Computed values

AgO2 [Pnnm] by r2SCAN meta-GGA => unit cell volume (6 atoms) 75.12 Å³, volume per atom 12.52 Å³
Hg2S2TeZn [Imm2] by PET-MAD-S 1.6 (machine-learned potential) => unit cell volume 319.6 Å³, number of atoms in the cell 12, volume per atom 26.63 Å³
barium metagermanate (BaGeO3) [P-62m] by r2SCAN meta-GGA => unit cell volume 270.2 Å³, number of formula units Z 3
BaCaS2 [R-3m] by r2SCAN meta-GGA => unit cell volume (hexagonal axes) 334.3 Å³, number of formula units Z 3, volume per atom 27.86 Å³